Within r2SCAN+rVV10 with HSE06 band edges, Hg_Li in tetragonal CsLiHgTe2 (I-4m2, tetragonal) (under the most favorable growth conditions for the defect) (remark: further charges may be stable) is found to have a ΔHf (EF = E_VBM + Eg/2) of 0.20 eV.
Within HSE06+D3, tetragonal In2SbP (I-42d, tetragonal) is found to have a cell volume per atom of 28.7 Å³/atom.
Within r2SCAN+U and HSE06, tetragonal CoFeAlO4 (P4122, tetragonal) is found to have an elastic constant C11 of 333 GPa, an elastic constant C12 of 100 GPa, an elastic constant C13 of 160 GPa, an elastic constant C33 of 264 GPa, an elastic constant C44 of 116 GPa and an elastic constant C66 of 54.0 GPa.
orthorhombic YMo4N5 (Pbcm, orthorhombic) was studied in DFT-r2SCAN, where its formation enthalpy equals -0.85 eV/atom.